DFT results

With SCAN, we obtain for Be$_2$CuInTe$_4$ (I-42m) a calculated E$_{gap}$ of 0.96 eV.
Calculations on C$_8$H$_8$CuN$_{14}$O$_4$ (P2$_1$/c) with DFT-HSE06 yield a calculated E$_{gap}$ of 4.40 eV.